[r2SCAN+rVV10] YPSe3S (space group P-1): average Bader volume of Y = 15.4 Å3, average Bader volume of P = 13.1 Å3, average Bader volume of Se = 32.2 Å3, average Bader volume of S = 31.6 Å3
[r2SCAN shifted to the HSE06 gap] Fr2RbF3 (space group Immm): static refractive index n(0) = 1.55, ion-clamped dielectric constant = 2.40, RI at 589 nm = 1.56, optical birefringence (λ → ∞) = 0.004, 589 nm birefringence = 0.005, Abbe number = 72
[r2SCAN] Sc2Co2Sn (space group Immm): magnetic polarization J = 0.15 T, electron spin polarisation at ε_F = -8 %
[r2SCAN] ThCo9Si2 (space group I4_1/amd): Th 6d partial density of states at the Fermi level per eV per Th atom = 0.53, Th 5f partial density of states at the Fermi level per eV per Th atom = 0.18, Co 3d partial density of states at the Fermi level per eV per Co atom = 0.67, Si 3p partial density of states at the Fermi level per eV per Si atom = 0.32
[r2SCAN] ordered Sr0.75Ca0.25Mg2 (space group R3m): colour parameter L* = 90, a* = -2, CIELAB b* = 21, C* (CIELAB color) = 21
[r2SCAN + SOC] VCr2Rh9 (space group P4/mmm): μ_orb of V (spins ∥ c) = -0.001 μB, orbital moment μ_L of V for spins parallel to the a axis = -0.007 μB
[r2SCAN+rVV10] RbLiMnSe2 (space group I-4m2): average partial charge on rubidium by Bader partitioning = 0.81 e, average partial charge on lithium by Bader partitioning = 0.87 e, average partial charge on manganese by Bader partitioning = 1.01 e, average partial charge on selenium by Bader partitioning = -1.35 e
[HSE06+D3(BJ)] OsOI2 (space group Immm): mean atomic volume = 23.2 A^3/atom
[HSE06 + SOC] Sr2Ti3O8 (space group C2/m), holes: (S²σ/τ)_max at room temperature = 14 ×10¹⁰ W/(m K² s), (S²σ/τ)_max at T = 600 K = 25 ×10¹⁰ W/(m K² s), (S²σ/τ)_max at T = 900 K = 30 ×10¹⁰ W/(m K² s)
[r2SCAN] HfZrMnCo (space group P4mm): highest spin moment in any atom-centred sphere = 3.38 μB
[r2SCAN] AlCrRhO6 (space group P4_2nm): NN Cr–O separation = 1.87 angstrom, NN Al–O separation = 1.88 angstrom, NN Rh–O separation = 1.94 angstrom
[r2SCAN+rVV10] Fr2CoMnS4 (space group Fddd): manganese electric field gradient (V_zz) = -1.07 ×10²¹ V/m², Mn-site field-gradient asymmetry parameter = 0.34, magnitude of the Mn quadrupole coupling constant = 8.54 MHz, highest zero-field quadrupole resonance frequency of the Mn nuclei = 2.51 MHz, sulfur electric field gradient (V_zz) = -5.20 ×10²¹ V/m², S-site field-gradient asymmetry parameter = 0.65
[r2SCAN] MgRu6Si5 (space group Immm): ruthenium 4d occupation number per atom = 7.6, occupied Ru 4d band center relative to the Fermi level = -2.88 eV, silicon 3p occupation number per atom = 2.6, occupied Si 3p band center relative to the Fermi level = -4.87 eV
[r2SCAN] Sr3PtAu2 (space group Cmmm): average partial charge on strontium by Bader partitioning = 1.36 e, average partial charge on platinum by Bader partitioning = -1.58 e, average partial charge on gold by Bader partitioning = -1.24 e
[PBEsol+DMFT at 600 K with a fixed double counting, paramagnetic] YMn2Fe2Al8 (space group Fmmm), double counting: fixed, bands: pbesol, kelvin: 600: DMFT bandgap E_g in the PM phase = 0.0 eV, DMFT mass enhancement = 2.93, Sommerfeld coefficient γ per formula unit from DMFT = 114.6 mJ/(mol K²), DMFT persistent local moment = 1.85 μB, DMFT local moment μ_loc (instantaneous) = 2.58 μB
[r2SCAN+rVV10 shifted to the HSE06 gap] Ba4SbAsO (space group I4mm): theoretical absorption onset relative to the band gap = 0.03 eV, direct absorption onset at α = 10 μm⁻¹ = 2.19 eV, 589 nm absorption coefficient due to k-conserving transitions = 8.0 per μm, η_max of an ideal 0.5 μm thick solar cell (direct transitions only) = 31.5 %
[r2SCAN] La2AuSn (space group Amm2): imaginary part of the interband dielectric function at 3 eV = 9.1, imaginary part of the interband dielectric function at 5 eV = 10
[r2SCAN] Y2RuIrGa (space group Imm2): gallium electric field gradient (V_zz) = 13.1 ×10²¹ V/m², Ga-site field-gradient asymmetry parameter = 0.56, magnitude of the Ga quadrupole coupling constant = 54.1 MHz, highest zero-field quadrupole resonance frequency of the Ga nuclei = 28.5 MHz
[r2SCAN] ordered Mg0.5Zn0.5S (space group Cm): m_e*[010] = 0.23 mₑ, electron mass 11° off the ab-plane normal = 0.26 mₑ, electron effective mass m_e* at 11° from a = 0.27 mₑ
[HSE06 + SOC] K2ZnCr4O14·2H2O (space group P-1), electrons (remark: The electrons are so heavy that they may hop rather than move in bands, which the calculation assumes): thermoelectric power (TEP) at 600 K with doping of 1e+18 per cubic centimetre = -776 μV K⁻¹, thermoelectric power (TEP) at 600 K with doping of 1e+19 per cubic centimetre = -578 μV K⁻¹, thermoelectric power (TEP) at 600 K with doping of 1e+20 per cubic centimetre = -379 μV K⁻¹, thermoelectric power (TEP) at 600 K with doping of 1e+21 per cubic centimetre = -184 μV K⁻¹
[r2SCAN] SrZr4(AsO4)6 (space group R-3): Fröhlich polaron coupling constant for holes = 19.0, average longitudinal optical (LO) phonon energy = 57 meV
[HSE06] MgRuN2 (space group Pna2_1): density = 5.18 g cm⁻³, ΔE vs. competing phases = 299 meV/atom
[r2SCAN+rVV10] LiMnPaSe4 (space group Imma): critical temperature for antiferromagnetic order = 28 K, magnetic transition temperature from mean-field theory (MFT) = 42 K, Weiss constant θ = -53 K, magnon bandwidth W = 4.6 meV, maximum spin-wave velocity = 3.5 km/s, slowest magnon speed = 2.4 km/s
[r2SCAN] ZrCuSn (space group P6_3mc): ΔE_f = -0.42 eV per atom
[r2SCAN+U] Na2Cr(CO3)(SO4) (space group P2_1/m): sodium electric field gradient (V_zz) = 1.12 ×10²¹ V/m², Na-site field-gradient asymmetry parameter = 0.94, magnitude of the Na quadrupole coupling constant = 2.81 MHz, highest zero-field quadrupole resonance frequency of the Na nuclei = 1.60 MHz, chromium electric field gradient (V_zz) = -4.53 ×10²¹ V/m², Cr-site field-gradient asymmetry parameter = 0.69
[r2SCAN] Nd2Cu2O5 (space group Pbam) (remark: without LO-TO splitting): highest phonon wavenumber at q = 0 (without LO–TO splitting) = 675 1/cm
[r2SCAN] Y7CoSe5 (space group Cmc21): Y 4d partial density of states at the Fermi level per eV per Y atom = 0.59, Co 3d partial density of states at the Fermi level per eV per Co atom = 0.22, Se 4p partial density of states at the Fermi level per eV per Se atom = 0.065
[WC] Pd8Ag (space group I4/mmm): theoretical bandgap = 0.00 eV
[SevenNet-0 (machine-learned potential)] Ba2SrGa2AsP3 (space group Cm): lowest optical phonon frequency at Γ (imaginary shown as negative) = 48.27 1/cm
[r2SCAN] BaPr2CuO5 (space group P4/mbm): root-mean-square displacement of Ba along one axis at 298 K = 0.091 angstrom, root-mean-square displacement of Pr along one axis at 298 K = 0.064 angstrom, root-mean-square displacement of Cu along one axis at 298 K = 0.066 angstrom, root-mean-square displacement of O along one axis at 298 K = 0.092 angstrom
[r2SCAN+rVV10] Cs5Nb2S4Cl9 (space group Immm): ratio of bulk modulus to shear modulus = 2.13, longitudinal elastic wave velocity (v_l) = 2.91 km/s, S-wave velocity V_S = 1.56 km/s, mean sound speed = 1.74 km/s, Debye temperature = 167 K, minimal lattice thermal conductivity (k_min) = 0.35 W m-1 K-1
[r2SCAN] La3IrIn2 (space group Cmmm): average partial charge on lanthanum by Bader partitioning = 1.29 e, average partial charge on iridium by Bader partitioning = -1.93 e, average partial charge on indium by Bader partitioning = -0.96 e